Computed values

a-Al–Nb–Te–O (13.3 at.% Al, 3.8 at.% Nb, 17.8 at.% Te and 65.1 at.% O) by r²SCAN+rVV10 (remark: a learned potential made the glass) -> cv (harmonic, 100 K) 0.191 J/g·K, cv (harmonic, 150 K) 0.281 J/g·K, cv (harmonic, 200 K) 0.353 J/g·K, cv (harmonic, 250 K) 0.409 J/g·K, cv (harmonic, 300 K) 0.452 J/g·K, cv (harmonic, 400 K) 0.508 J/g·K